Computed values

Calculations on the 57Fe Mössbauer spectrum of Li2Fe2TiO5 (space group P1) with r²SCAN yield a mean isomer shift δ (vs. α-Fe) of 0.95 mm/s.
With r²SCAN, we obtain for the 57Fe Mössbauer resonance in τ7-Fe2Al3Si3 a mean isomer shift δ (vs. α-Fe) of 0.07 mm/s.